Simulation summary

According to r²SCAN+rVV10, SrCaSb in I4/mmm has a directional harmonic mean hole mass ⟨1/mh*⟩⁻¹ of 1.496 m_e.
At the r²SCAN with HSE06 band edges level, Cr on Y's site in Y2OS2 in P21/c (site 4e at 0.36 0.55 0.25) (remark: further charges may be stable) shows a (-1/-2) double acceptor level above the valence band of 3.51 eV and a (-1/-2) double acceptor level below the conduction band of 0.07 eV.
At the r²SCAN level, AgAsTeO6 in P-31c (at 600 K) shows a median velocity of phonons carrying heat along the best-conducting direction of 2.1 km s⁻¹ and a median relaxation time τ of the heat carriers in the direction of maximum thermal conductivity of 1.1 ps.
According to r²SCAN, NbBeSi in Pnma has an ε′(633 nm) of 3.8 and an imaginary dielectric function ε2(633 nm) of 20.
At the r²SCAN level, PaPuO4 in I41/amd shows an in-plane (ab) hole effective mass of 8.0 m_e and a hole effective mass along the c axis of 11 m_e.
At the PET-OMat-S (machine-learned potential) level, NiSn8 in P-62m (remark: without LO-TO splitting) shows a top zone-centre optical mode of 163 cm-1.
According to r²SCAN, Mg3TaIr4 in P4/mmm has a V/N of 15 Å^3/atom.
According to r²SCAN+rVV10, BaPdSb2 in Cmcm has a width of the hyperbolic region of 0.00 eV and a ⟨ε2^inter⟩ (800–2500 nm) of 25.
According to r²SCAN+rVV10, C10H6Br4Cl2CuN2 in C2/c has a calculated smallest direct gap of 1.41 eV.
According to r²SCAN with HSE06 band edges, Al on the Ga site in RuGa2 in Fddd (in the growth that favours it most) has a defect formation enthalpy with the Fermi energy at midgap of 0.00 eV.
At the SevenNet-0 (machine-learned potential) level, Au2HgSiS3Se in Cm (remark: doubtful: it relaxed to a cell whose proportions differ from the given one's by over 8%; without LO-TO splitting) shows a top zone-centre optical mode of 473 cm-1.
At the r²SCAN+rVV10 level, Ta4WSb3As in Cm shows a bulk modulus K of 117 GPa.